Calculated properties

crystal  symmetry  system  functional  remark  result
MgRuSi  I4mm  -  r²SCAN  -  heat of formation -0.47 eV atom⁻¹
LaAgPb₂  P4/mmm  (2 2 1)-oriented surface  r²SCAN  -  E_surf 0.69 J/m²
C₁₂H₁₆Cl₂N₂O  P1̄  -  r2SCAN+rVV10  -  electron DOS mass mde 5.8 m0; conduction band effective density of states Nc at room temperature 3.5e+20 cm^-3; energy separation to the next conduction band 0.16 eV; effective hole mass 19 m0; mh* (DOS) 9.7 m0; valence-band effective DOS at room temperature 7.5e+20 cm^-3
Y2S  P4/nmm  -  HSE06  -  calculated VBM–CBM gap 0.00 eV
ScRuP  P6̄2m  (112̄1)-oriented surface, terminated by 2 P over 2 Sc and, on the other side, terminated by RuP over Sc  r²SCAN  -  mean surface energy γ 1.72 J/m²; mean surface stress (fxx + fyy)/2 (tension positive) 1.4 N/m
brookite TiO₂  -  Ti 2p3/2 core level  HSE06  -  electron binding energy with the valence band edge Ev taken as zero 455.35 eV
AgCu₄  P4/nmm  (1 0 1)-oriented surface, 10.7 Å slab  r²SCAN  doubtful: this method may have relaxed the cell to another structure than the given one  vacuum work function 4.33 eV
MnInCr₂O₆  P1  -  r2SCAN+U and HSE06  signs depend on the cell's orientation  piezoelectric constant d31 0.6 pC/N; piezoelectric constant d32 1.8 pC/N; piezoelectric constant d33 -4.8 pC/N; piezoelectric constant d34 -4.4 pC/N; piezoelectric constant d35 0.4 pC/N; piezoelectric constant d36 0.7 pC/N